crystal & symmetry & system & method & remark & result \\
\hline
CaHg2ZnS4 & P3m1 & - & CAM-B3LYP & - & computed band gap 3.93 eV \\
TaNb$_{2}$AlB$_{8}$ & P6/mmm & - & PET-OMAD-S (machine-learned potential) & - & lowest optical phonon at the zone centre (negative if imaginary) 96.50 cm⁻¹ \\
K$_{2}$Na$_{2}$SnO$_{4}$ & C2/m & - & DFT-r2SCAN & - & lattice constant a 12.38 Å; lattice constant b 3.405 Å; lattice constant c 8.579 Å; density 3.564 g/cm³; mean distance to the nearest neighbour 2.249 Å; β of the conventional cell 127.7 ° \\
MoAl3 & C2/m & electrons & HSE06 with spin–orbit coupling & - & highest power factor over relaxation time (with a coefficient of at least 100 microvolt per K, 300 K) 3.2 ×10¹⁰ W/(m K² s); highest power factor over relaxation time (with a coefficient of at least 100 microvolt per K, 600 K) 8.2 ×10¹⁰ W/(m K² s); highest power factor over relaxation time (with a coefficient of at least 100 microvolt per K, 900 K) 39 ×10¹⁰ W/(m K² s) \\
MgTeO$_{4}$ & P2/c & - & DFT-r2SCAN & - & vibrational free energy (50 K) 78 meV/atom; vibrational free energy (100 K) 77 meV/atom; vibrational free energy (200 K) 71 meV/atom; vibrational free energy (298 K) 58 meV/atom; vibrational free energy (600 K) -13 meV/atom; vibrational free energy (1000 K) -163 meV/atom \\
MgAg (110)/SiGe (110) interface & - & - & r2SCAN+rVV10 & this method failed a lab check: work of separation & work of separation 2.00 J/m² \\
Hf$_{2}$PN & P6$_{3}$/mmc & - & DFT-r2SCAN & - & volume 14.6 Å³/atom \\
SnSiSe3 & P21/c & F on Se's site, site 4e at 0.51 0.72 0.81, in the growth that favours it most & r2SCAN+rVV10 with HSE06 band edges & - & formation energy with Fermi level at valence band top (charge +1) 0.06 eV; formation energy with Fermi level at valence band top (charge -1) 2.15 eV \\
Ag$_{4}$AuBi & Pmma & - & DFT-r2SCAN & - & states at Fermi level with spin-orbit coupling 0.26 per eV per atom \\
Y$_{2}$MnCu$_{3}$Ga$_{4}$ & P$\bar{4}$m2 & - & DFT-r2SCAN & - & energy of formation -0.47 eV/atom \\
ZnBeTe$_{2}$ & Pmn2$_{1}$ & - & r2SCAN+rVV10 & - & vibrational free energy (50 K) 36 meV/atom; vibrational free energy (100 K) 32 meV/atom; vibrational free energy (200 K) 12 meV/atom; vibrational free energy (298 K) -18 meV/atom; vibrational free energy (600 K) -152 meV/atom; vibrational free energy (1000 K) -387 meV/atom \\
Sr3SiP4 & Pnma & at 300 K & DFT-r2SCAN & - & lattice thermal conductivity (a) 1.9 W/(m K); lattice thermal conductivity (b) 2.2 W/(m K); lattice thermal conductivity (c) 1.4 W/(m K) \\
C$_{2}$H$_{9}$Ag$_{2}$N$_{2}$S$_{3}$Sb & Pc & - & r2SCAN+rVV10 and r2SCAN & signs depend on the cell's orientation & piezoelectric strain coefficient (d11) 11.7 pC/N; piezoelectric strain coefficient (d12) -5.4 pC/N; piezoelectric strain coefficient (d13) 1.2 pC/N; piezoelectric strain coefficient (d15) -2.7 pC/N; piezoelectric strain coefficient (d24) -3.0 pC/N; piezoelectric strain coefficient (d26) 4.4 pC/N \\
Y$_{3}$VO$_{6}$ & R$\bar{3}$ & - & r2SCAN+U & - & electrons per atom (filled shells, Y 4d) 1.2; band centre from the valence band top (filled shells, Y 4d) -4.21 eV; electrons per atom (filled shells, V 3d) 3.1; band centre from the valence band top (filled shells, V 3d) -2.30 eV; electrons per atom (filled shells, O 2p) 5.0; band centre from the valence band top (filled shells, O 2p) -3.69 eV \\
CaSiO3 & P21/m & - & DFT-r2SCAN & without LO-TO splitting & top optical phonon 1057 cm-1 \\
Gd3CdAlS7 & P63 & - & DFT-r2SCAN & - & mean Bader basin volume (Gd) 16.9 Å³; mean Bader basin volume (Cd) 15.0 Å³; mean Bader basin volume (Al) 5.0 Å³; mean Bader basin volume (S) 27.2 Å³ \\
PtS (121) & P4$_{2}$/m & - & DFT-r2SCAN & - & surface energy 1.07 J/m2 \\
ScAg4 on InGaAs2(110) & - & - & r2SCAN with HSE06 band edges & this method failed its lab check & electron barrier -0.44 eV; hole barrier 0.96 eV \\
Y2CoPtB & P4/mmm & - & PBEsol+DMFT & - & largest lasting moment of a d shell in the paramagnet 0.369 μB; largest instantaneous moment of a d shell 1.459 μB; mass enhancement of the quasiparticles 1.351 \\
Mo$_{3}$Ru$_{2}$N & P4$_{1}$32 & - & DFT-r2SCAN & - & shear modulus 115 GPa; Young's modulus 308 GPa; Poisson ratio 0.34; density 10.7 g/cm³; hydrostatic bulk modulus 318 GPa; universal anisotropy index 0.02 \\
MgCd7Te8 & F-43m & - & r2SCAN+rVV10 & - & energy above hull 1 meV/atom; cohesive energy 2.53 eV/atom; density 5.52 g/cm³; formation energy with spin-orbit coupling -0.572 eV/atom \\
GeTe$_{2}$O$_{6}$ & C2/c & - & DFT-r2SCAN & - & electrons per atom (filled shells, Te 5p) 1.8; band centre from the valence band top (filled shells, Te 5p) -4.43 eV; electrons per atom (filled shells, O 2p) 5.0; band centre from the valence band top (filled shells, O 2p) -2.90 eV \\
MgMnGa4Se8 & P-4 & at 300 K & r2SCAN+rVV10 & - & lattice thermal conductivity 6.0 W/(m K); isotopically pure lattice thermal conductivity 6.1 W/(m K); lattice thermal conductivity in 100 nm grains 3.1 W/(m K); lattice thermal diffusivity 3.8 mm²/s; isochoric heat capacity 1.56 MJ/(m³ K); heat capacity weighted anharmonic linewidth percent of frequency 0.82 \\
Ag$_{3}$Mn$_{3}$VS$_{8}$ & R$\bar{3}$m & - & DFT-PBEsol & without LO-TO splitting & top optical phonon 315 cm-1 \\
Bi$_{4}$Te$_{4}$SeS & P2/m & - & rVV10 & - & lowest optical phonon at the zone centre (negative if imaginary) 35.14 cm⁻¹ \\
MgSnO$_{3}$ & Cmcm & - & MACE-MPA-0+D3(BJ) (machine-learned potential) & - & energy of formation -2.21 eV/atom \\
CrTiO$_{4}$ & P2/c & - & r2SCAN+U & - & electron density of states mass 3.4 m_e; effective density of conduction states at 300 K 1.6e+20 per cm³; distance to the next conduction band of its spin 0.03 eV; distance to the conduction bottom of the other spin 1.73 eV; hole mass 1.8 m_e; hole density of states mass 2.3 m_e \\
Sn$_{2}$Pb$_{2}$SeTe$_{3}$ & Cmmm & - & TM & - & computed band gap 0.00 eV \\
Fe$_{4}$CoAl & P4/mmm & - & DFT-r2SCAN & - & net moment 2.01 μB/atom \\
ZnAl$_{2}$TaS$_{6}$ & P2/m & - & r2SCAN+rVV10 & the magnetic order is undecided & largest atomic moment 0.18 μB; magnetisation 0.01 T; size of the spin polarisation at Fermi level 26 %; lead of parallel spins over the best other order 0.0 meV per magnetic atom \\
Pd$_{4}$AuAs & C2/m & - & DFT-r2SCAN & - & colour CIELAB (L*) 81; colour CIELAB (a*) 0.00; colour CIELAB (b*) 5; colour CIELAB (C*) 5 \\
ZnSc2SnN4 & I-4 & - & r2SCAN+D3(BJ) & - & mean electron mass 0.52 m_e \\